DFT results

[r2SCAN+rVV10] sulfuryl chloride (SO2Cl2) (Fdd2, No. 43): ⟨V_Bader⟩(S) = 6.6 Å3, ⟨V_Bader⟩(Cl) = 29.5 Å3, ⟨V_Bader⟩(O) = 18.6 Å3